Simulation summary

| Compound | Symmetry | System | Functional | Result |
|---|---|---|---|---|
| Sc8As3PSe3 | R-3m | - | r²SCAN | wavelength of the reflectance dip 610 nm; reflectance at the dip 21 % |
| LiIrAg2H6 | P-3m1 | - | r²SCAN+SOC | valence-band spin splitting 0.00 meV; valence-band spin-splitting constant 0.00 eV Å; SOC-induced conduction-band spin splitting 0.00 meV; k-linear conduction-band spin-splitting coefficient 0.00 eV Å |
| TaPd | P4/nmm | +1.5% biaxial strain in the (001) plane | r²SCAN | ε⊥ (normal to the (001) plane) -1.625 % |
| Y2Sc4Ge3O2 | I4/mmm | - | r²SCAN | ε2 at 0.5 eV excluding the intraband (Drude) term 32; ε2 at 0.75 eV excluding the intraband (Drude) term 14; ε2 at 1 eV excluding the intraband (Drude) term 12; ε2 at 1.25 eV excluding the intraband (Drude) term 13; ε2 at 1.5 eV excluding the intraband (Drude) term 13; ε2 at 2 eV excluding the intraband (Drude) term 13 |
| YSiGe | P6/mmm | 3 + 3 superlattice | r²SCAN | cell volume per atom 20.4 Å³ per atom |
| NaBaP3O9 | P2_12_12_1 | - | r²SCAN | bulk modulus K 39 GPa |
| YMg5Pt6 | P2/m | - | r²SCAN | electric field gradient Vzz at Y -5.15 ×10²¹ V/m²; asymmetry parameter η of the Y EFG tensor 0.01 |
| FrLiI2 | P4/nmm | - | r²SCAN+rVV10 | ΔEf -1.55 eV per atom |